Crystal, Space group, Theory, Cell volume V (Z = 4) [Å³]
cubic KF (potassium fluoride), Fm-3m, LDA, 137.0